NaSbN2 (R-3m)
functional: GGA-PBEsol
thermal expansion coefficient along the c axis at 300 K: 18.28 10⁻⁶/K
entropy at 298.15 K: 75.44 J/(mol K)